hybrid DFT (HSE06) run on Ir3Li (P4/mmm, tetragonal) finished: mean carrier speed at the Fermi energy = 5.543 10⁵ m/s
DFT-LDA run on MgScPdNi (F-43m), neutral Pd vacancy, 32-atom cell finished: D(E) averaged from about 0.4 eV below to about 0.4 eV above EF = 0.628 states/eV per atom
DFT (r2SCAN) run on Y6OsO12 (R-3, rhombohedral), (21-31) slab finished: surface formation energy = 0.99 J/m^2
DFT (r2SCAN) run on Y3Mg3CuAuAl (P-6) finished: magnitude of the Al quadrupole coupling constant = 4.39 MHz, highest nuclear quadrupole resonance frequency of aluminum = 1.32 MHz